First-principles data

We ran r2SCAN+rVV10 on Sr3HgBr8 (R-3m) and found that its hole mass (in the ab plane) is 3.9 m_e and its hole mass (along c) is 1.3 m_e.

We ran r²SCAN on LiBeSb (P63mc) and found that its hole mass (in the ab plane) is 0.58 m_e and its hole mass (along c) is 0.11 m_e.